formula; symmetry; functional; result
trigonal CSi₂; P3m1; PET-OMAD-S (machine-learned potential); cell volume V (Z = 2) 76.68 Å³
cubic PtAu; Pm3̄m; DFT (PBEsol); "conventional cell volume 32.04 Å³; number of atoms in the cell 2"
tetragonal lithium phosphate (Li₃PO₄); I4̄2m; PET-OMat-S (machine-learned potential); "unit-cell volume 158.1 Å³; number of formula units Z 2"
orthorhombic TiNi₃; Fmmm; PET-OMat-S (machine-learned potential); "unit-cell volume 187.7 Å³; number of atoms in the cell 16"